{"compound": "Pb2ZrSnO6", "space_group": "Pmm2, no. 25", "method": "r2SCAN+rVV10", "electron band mass [m0]": 0.35}